DFT results

With r2SCAN+rVV10, we obtain for AlNb₂ScTe₆ in No. 1 a unit cell volume (60 atoms) of 1702 Å³.
With r²SCAN, we obtain for AlF₆MgTl in No. 216 a volume of the unit cell of 472.7 Å³, a number of atoms in the cell of 36 and a volume per atom of 13.13 Å³.
With r2SCAN+rVV10, we obtain for PdAu2O4 in I41/a a cell volume V of 431.8 Å³ and a number of atoms in the cell of 28.
Calculations on CoRhSc₂Te₂ in No. 115 with r²SCAN yield a cell volume V (Z = 1) of 116.6 Å³ and a volume per atom of 19.43 Å³.
With MACE-MPA-0 (machine-learned potential), we obtain for ordered W₀.₅Mo₀.₅ in No. 74 a cell volume V of 126.8 Å³ and a number of atoms in the cell of 8.
With r2SCANh, we obtain for AsNa₂Rb in No. 225 a conventional cell volume (Z = 4) of 416.6 Å³.
Calculations on Am8Sb3O8 in C2/m with r²SCAN yield a cell volume (Z = 2) of 770.3 Å³.
With r²SCAN, we obtain for B₂ReSc in No. 62 a cell volume V of 183.0 Å³ and a number of formula units Z of 4.
With r²SCAN, we obtain for V2AlC MAX phase in P63/mmc a unit cell volume of 94.63 Å³ and a number of atoms in the cell of 8.
Calculations on ordered Ta₀.₅Nb₀.₅Rh₃Co₃Al in No. 44 with HSE (remark: doubtful: the cell may not be fully relaxed) yield a unit cell volume (32 atoms) of 406.0 Å³ and a volume per atom of 12.69 Å³.
Calculations on Au₈Ga₂Sn in No. 12 with r²SCAN yield a volume of the conventional unit cell of 425.5 Å³ and a number of formula units Z of 2.
With r2SCAN+rVV10, we obtain for Cs₂Se₂TeTl₂ in No. 12 a volume of the conventional unit cell of 575.1 Å³ and a number of formula units Z of 2.
Calculations on ordered Sn₀.₅Ge₀.₂₅Si₀.₂₅O₂ in No. 47 with SevenNet-l3i5 (machine-learned potential) yield a unit cell volume (12 atoms) of 127.9 Å³.
Calculations on zinc-blende CSi with SCAN yield a conventional cell volume of 82.38 Å³ and a number of formula units Z of 4.
Calculations on CrN₆Ti₃V₂ in No. 12 with HSE yield a unit cell volume of 220.7 Å³ and a number of atoms in the cell of 24.
Calculations on Pb3SrTa2S9 in P-3m1 with r²SCAN yield a unit cell volume of 414.4 Å³ and a number of atoms in the cell of 15.